Computed values

r2SCAN+rVV10 run on chalcopyrite TlCuS2 finished: volume of the unit cell (16 atoms) = 351.0 Å³
GGA-PBEsol run on intermetallic WMoCuAl5 [P4/mmm] finished: cell volume (8 atoms) = 115.3 Å³